AlSb0.4375P0.5625/Ga0.25In0.75P on InP(110); HSE06 + SOC; electron barrier from the first layer into the second -0.408 eV; hole barrier from the first layer into the second 0.281 eV; calculated first layer's gap 1.389 eV; calculated second layer's gap 1.262 eV